We ran DFT-r2SCAN on the 193Ir Mössbauer spectrum of Li2TaNbIr2Al2 (P-4m2) and found that its isomer shift (IS) at the Ir site relative to Ir metal is 1.52 mm/s.